- HfTiIn2 (P4/mmm): r2SCAN Re(ε) at 633 nm 3.6, Im(ε) at 633 nm 17
- LaY3Pd12 (P4/mmm): r2SCAN Re(ε) at 633 nm 17, Im(ε) at 633 nm 12
- Ir₃Pt (R3̄m, #166): r2SCAN Re(ε) at 633 nm -26, Im(ε) at 633 nm 32
- EuRu₂P₂ (I4/mmm, #139): r2SCAN Re(ε) at 633 nm 4.0, Im(ε) at 633 nm 14